{"formula": "monoclinic CsC2N5", "sg": "No. 15", "case": "(001) surface, 6.0 Å film", "xc": "PBEsol", "surface ionization potential [eV]": 6.6}